DFT results

Calculations on tetragonal Cd2 Cu1 Ga1 Te4 (space group I-42m) with r2SCAN meta-GGA yield an optical dielectric constant calculated with r2SCAN of 9.47.